DFT results

r²SCAN run on AuCu4Ga3Y2 (space group P-4m2, #115) finished: energy above hull = 82 meV/atom, cohesive energy = 4.02 eV/atom, states at Fermi level = 0.54 per eV per atom, unenhanced Sommerfeld coefficient = 12.7 mJ/(mol K²), density = 8.11 g/cm³, formation energy with spin-orbit coupling = -0.450 eV/atom
r²SCAN run on Sr2PdAg2 (space group C2/m) finished: energy above hull = 38 meV/atom, cohesive energy = 3.07 eV/atom, states at Fermi level = 0.39 per eV per atom, unenhanced Sommerfeld coefficient = 4.60 mJ/(mol K²), density = 6.13 g/cm³
r²SCAN run on VAl (space group P21/m) finished: lowest optical phonon at the zone centre (negative if imaginary) = 180.8 cm⁻¹, mean linear thermal expansion coefficient at 300 K = 7.927 10⁻⁶/K, mean Grüneisen parameter at 300 K = 1.395, heat capacity at constant pressure at 300 K = 44.48 J/(mol K), entropy at 298.15 K = 43.86 J/(mol K)
r²SCAN run on Ag5BiO5 (space group C2/m) finished: energy above hull = 49 meV/atom, cohesive energy = 3.18 eV/atom, states at Fermi level = 0.22 per eV per atom, unenhanced Sommerfeld coefficient = 5.7 mJ/(mol K²), density = 8.58 g/cm³, formation energy with spin-orbit coupling = -0.330 eV/atom
r2SCAN+U run on BaCoFeCmO6 (space group Cm, #8) finished: states at Fermi level = 0.12 per eV per atom, unenhanced Sommerfeld coefficient = 0.34 ×10⁻⁴ k_B/K per atom, density = 8.43 g/cm³, net moment = 1 μB per formula unit, formation energy with spin-orbit coupling = -2.261 eV/atom
PBEsol+DMFT run on AgCoIrTi (space group P4222, #93) finished: electronic heat capacity coefficient γ = 21.016 mJ/(mol K²)
r²SCAN run on CoHfIrSc (space group F-43m, #216) finished: energy above hull = 0.0 meV/atom, cohesive energy = 6.35 eV/atom, states at Fermi level = 0.30 per eV per atom, unenhanced Sommerfeld coefficient = 2.80 mJ/(mol K²), density = 11.93 g/cm³, formation energy with spin-orbit coupling = -0.797 eV/atom
r²SCAN run on CsO3 (cesium ozonide) (space group P21/c, #14) finished: vibrational entropy (50 K) = 31.2 J/(mol K), vibrational entropy (100 K) = 69.2 J/(mol K), vibrational entropy (200 K) = 117.2 J/(mol K), vibrational entropy (298 K) = 148.4 J/(mol K), vibrational entropy (600 K) = 208.8 J/(mol K), vibrational entropy (1000 K) = 257.2 J/(mol K)